gibbsite aluminum hydroxide [P21/c]; r²SCAN+rVV10; elastic constant (C44): 9.7 GPa; elastic constant (C55): 10.4 GPa; elastic constant (C66): 60.2 GPa; elastic constant (C15): -5.1 GPa; elastic constant (C25): -2.6 GPa; elastic constant (C35): 15.0 GPa
Fe2Co13 [P-1]; r²SCAN; elastic constant (C11): 368 GPa; elastic constant (C12): 128 GPa; elastic constant (C13): 133 GPa; elastic constant (C22): 324 GPa; elastic constant (C23): 170 GPa; elastic constant (C33): 297 GPa